- amorphous Y<sub>0.8</sub>Al<sub>0.2</sub>O<sub>1.5</sub>/Si insulator-semiconductor interface: dielectric-dependent PBE0 (remark: a learned potential made the glass; this method failed its lab check) theoretical insulator gap 6.096 eV